Computed values

Calculations on Ba2SnTeS2 (space group Cm, No. 8) with r2SCAN+rVV10 yield a total magnetic moment of 0.00 μB/formula unit.

Calculations on L12 Fe3Ga (space group Pm-3m) with DFT (LDA) yield a total magnetic moment of 6.45 μB/formula unit.

Calculations on ErAuH (space group R-3m, No. 166) with DFT-r2SCAN (remark: 4f moments left out) yield a total magnetic moment of 0.00 μB/formula unit.

With DFT-r2SCAN, we obtain for Ac2PoO2 (space group I4/mmm) a total magnetic moment of 0.00 μB/formula unit.

Calculations on Li2YbVF8 (space group I-4, No. 82) with r2SCAN+U yield a total magnetic moment of 1.00 μB/formula unit.

With PBE+U, we obtain for LiLuCrO4 (space group P4/nmm) (remark: another spin order may be lower) a total magnetic moment of 2.00 μB/formula unit.

Calculations on Ti3H (space group R-3m, No. 166) with DFT-r2SCAN yield a total magnetic moment of 0.00 μB/formula unit.

With r2SCAN+U+rVV10, we obtain for copper molybdate (CuMoO4) (space group Cmcm, No. 63) a total magnetic moment of 0.00 μB/formula unit.

Calculations on BiCoF6 (space group P42/mcm) with r2SCAN+U yield a total magnetic moment of 0.00 μB/formula unit.

Calculations on MnPt3Cu (space group Cmcm, No. 63) with r2SCAN+rVV10 (remark: not the ground state) yield a total magnetic moment of 4.46 μB/formula unit.

With DFT-PBE, we obtain for LiCo6Ge6 (space group P6/mmm, No. 191) a total magnetic moment of 0.00 μB/formula unit.

Calculations on TiVTc2 (space group Fm-3m, No. 225) with DFT-r2SCAN yield a total magnetic moment of 0.00 μB/formula unit.

Calculations on NaTi2O4 (space group Pmmn, No. 59) with r2SCAN+U (remark: the magnetic order is undecided) yield a total magnetic moment of 0.00 μB/formula unit.

With DFT-r2SCAN, we obtain for Ni2Cu5 (space group R-3m, No. 166) (remark: another spin order may be lower) a total magnetic moment of 1.18 μB/formula unit.

With DFT (LDA), we obtain for Mn3Co3AsP2 (space group P-62m) (remark: another spin order may be lower) a total magnetic moment of 8.73 μB/formula unit.

With r2SCAN+rVV10, we obtain for WNSCl (space group C2, No. 5) a total magnetic moment of 0.00 μB/formula unit.

With DFT-HSE06, we obtain for La3N2Br3 (space group C2/m, No. 12) a total magnetic moment of 0.00 μB/formula unit.

With r2SCAN+rVV10, we obtain for Fe3Co3Ni (space group I4mm, No. 107) (remark: another spin order may be lower) a total magnetic moment of 14.43 μB/formula unit.

Calculations on Hg3In2Te4 (space group C2/c, No. 15) with r2SCAN+rVV10 yield a total magnetic moment of 0.00 μB/formula unit.

Calculations on Np4As3P (space group Im-3m, No. 229) with DFT-r2SCAN (remark: another spin order may be lower) yield a total magnetic moment of 15.93 μB/formula unit.

Calculations on Cu2MnGaSe4 (space group I-4) with PW91 yield a total magnetic moment of 4.0 μB/formula unit.

With DFT-r2SCAN, we obtain for ScNi31 (space group I4/mmm, No. 139) a total magnetic moment of 21.27 μB/formula unit.

Calculations on Ti3Pd4In2 (space group P-3m1, No. 164) with DFT (LDA) yield a total magnetic moment of 0.00 μB/formula unit.

Calculations on ScTi3N5 (space group Cmcm) with DFT-r2SCAN yield a total magnetic moment of 0.00 μB/formula unit.